{"compound": "NaTl2CeBr6", "space_group": "P2_1/c, monoclinic", "method": "r²SCAN+U", "Ce-site μ_spin magnitude (incl. SOC) [μ_B]": 1.00, "total spin magnetic moment with spin-orbit coupling [μB per formula unit]": 0.99}
{"compound": "Y2Cu3AuAl4", "space_group": "P-4m2, tetragonal", "method": "r²SCAN", "L*": 75, "a* value": 15, "b* (CIELAB color)": 6, "CIELAB chroma C*": 16}